First-principles data

[r2SCAN] YbCd4O(BO3)3 in Cm: closest B–O contact distance = 1.37 Å, closest Yb–O contact distance = 2.19 Å, closest Cd–O contact distance = 2.28 Å